Computed values

Calculations on C2Hf3N2Ta [Cmmm, No. 65] (lattice parameters set to Hf3ZrC2N2 values) with HISS+SOC yield a density of states within about 0.2 eV of the Fermi level of 0.225 states/eV per atom.

Calculations on the nitrogen vacancy (VN) in famatinite-type Ga3InN4 with a hydrogen-like model (on r2SCAN+rVV10's band mass) (remark: a hydrogen-like estimate) yield a defect's donor level by DD-RSH-CAM, below the conduction-band bottom of 0.02 eV.

With HSE06 hybrid DFT, we obtain for AlGaLa6Zn4 [I4/mmm, No. 139] a density of states within about 0.4 eV of the Fermi level of 0.761 states/eV per atom.

With r2SCAN meta-GGA, we obtain for CuHfMgNi [F-43m, No. 216] a states at the Fermi level per eV per atom of its element (Hf 5d) of 1.19, a states at the Fermi level per eV per atom of its element (Ni 3d) of 0.55 and a states at the Fermi level per eV per atom of its element (Cu 3d) of 0.16.

Calculations on Sc2In2Al3N7 [R3m] with HSE06 hybrid DFT yield a calculated smallest direct gap of 2.745 eV and a hole mass (harmonic mean over directions) of 0.624 m_e.

With rigid-ion Morse (force field), we obtain for O3SrZn2 [Immm, No. 71] a shear modulus (Hill average) of 59.78 GPa, a Young's modulus (Hill average) of 154.6 GPa, a Poisson's ratio (Hill average) of 0.293, a longitudinal speed of sound in a polycrystal of 5.785 km/s, a transverse speed of sound in a polycrystal of 3.129 km/s and an elastic Debye temperature of 453.2 K.

With r2SCAN meta-GGA, we obtain for BaNbO8V2 [P-3m1, No. 164] a mean spins with what they induce (Nb) of 0.47 μB and a mean spins with what they induce (V) of 0.26 μB.

Calculations on B2Mg2O5 [P21/c, No. 14] with r2SCAN meta-GGA yield an elastic constant (C44) of 45.5 GPa, an elastic constant (C55) of 96.3 GPa, an elastic constant (C66) of 50.2 GPa, an elastic constant (C15) of 19.4 GPa, an elastic constant (C25) of 0.4 GPa and an elastic constant (C35) of 3.2 GPa.

With r2SCAN with HSE06 band edges, we obtain for a zinc antisite on the indium site (ZnIn) in AlInO4Zn [Cmcm, No. 63] (remark: further charges may be stable) an emission width at 300 K (electron capture at charge 0) of 0.67 eV.

Calculations on ScHf5N6 [C2/m] (at 4 GPa) with r2SCAN meta-GGA yield a density of states within about 0.4 eV of the Fermi level of 0.257 states/eV per atom.

Calculations on a CdPSe3/GeI2 heterobilayer with r2SCAN+rVV10 with HSE06 band edges yield an electron barrier from the lower sheet into the upper of -0.269 eV.

With DFT (PBEsol), we obtain for CdZn4S5 [R3m] a lowest optical phonon at the zone centre (negative if imaginary) of 38.36 cm⁻¹, a mean electronic relative permittivity of 6.160 and a long-wavelength refractive index (mean over directions) of 2.482. As measured, Cd0.2Zn0.8S (alloy) has an electronic permittivity of 5.1 (infrared reflection).

With r2SCAN meta-GGA, we obtain for NaClO3 [P213] (remark: signs depend on the cell's orientation) a piezoelectric stress coefficient (e14) of -0.01 C/m².

Calculations on La3Pt8Al [R3m] with r2SCAN meta-GGA yield a colour CIELAB (L*) of 78, a colour CIELAB (a*) of -3, a colour CIELAB (b*) of 1 and a colour CIELAB (C*) of 3.

Calculations on NbMnNi4 [C2/m] with r2SCAN meta-GGA (remark: metallic, and in good metals electrons carry most of the heat) yield a bulk over shear modulus of 2.57, a longitudinal sound speed of 5.77 km/s, a transverse sound speed of 2.92 km/s, a mean sound speed of 3.27 km/s, a Debye temperature of 424 K and a minimum lattice thermal conductivity of 1.2 W/(m K).

Calculations on AlB2N3 [Cm, No. 8] ((001) biaxial strain, ε = -1%) with DFT-LDA yield a calculated smallest direct gap of 3.238 eV.

With r2SCAN meta-GGA, we obtain for Ba2Ga3Zn [Cm, No. 8] a states at the Fermi level per eV per atom of its element (Ba 5d) of 0.50, a states at the Fermi level per eV per atom of its element (Zn 3d) of 0.011, a states at the Fermi level per eV per atom of its element (Ga 4s) of 0.025 and a states at the Fermi level per eV per atom of its element (Ga 4p) of 0.57.

Calculations on BaF7Sb [P21/c, No. 14] with r2SCAN shifted to the HSE06 gap yield an onset of direct absorption at 1 per μm of 5.55 eV, a calculated onset above band gap of 0.38 eV, an onset of direct absorption at 10 per μm of 8.37 eV, a direct absorption at 589 nm of 0.00 per μm and an efficiency of an ideal solar cell 0.5 μm thick by direct absorption of 0.0 %.

Calculations on Ir3Mo2Ni3 [P-6m2, No. 187] with DFT (PBEsol) yield a volume of 13 Å³/atom.

Calculations on H5Pu2 [I41/amd, No. 141] with r2SCAN meta-GGA yield a net magnetic moment of 0.0 μB/atom.

With r2SCAN+rVV10, we obtain for La2AsSe [I41/amd] an interband ε2 (0.5 eV) of 3.7, an interband ε2 (0.75 eV) of 0.99, an interband ε2 (1 eV) of 0.40, an interband ε2 (1.25 eV) of 0.23, an interband ε2 (1.5 eV) of 0.26 and an interband ε2 (2 eV) of 1.7.

Calculations on the oxygen–hydrogen complex (O_i–H_i) in β-N4Si3 with HSE06 hybrid DFT (remark: the host may rearrange around O_i(-2)) yield a binding energy (positive if they attract) (H_i(-1) + O_i(-2) → H_i–O_i(-3)) of -0.65 eV.

With r2SCAN meta-GGA, we obtain for FeNb3 [Pm-3n, No. 223] a field gradient Vzz (Nb) of 14.7 ×10²¹ V/m², a field gradient's asymmetry (Nb) of 0.07, a quadrupole coupling size (Nb) of 114 MHz, a highest NQR line (Nb) of 19.0 MHz and a field gradient Vzz (Fe) of 0.00 ×10²¹ V/m².

With r2SCAN+rVV10, we obtain for the 1L MoSe2/Ta(110) interface a unrelaxed work of separation of 1.81 J/m², a spacing of 2.36 Å, a work function of the contact of 4.89 eV and a change of vacuum level on adding the sheet of -0.329 eV.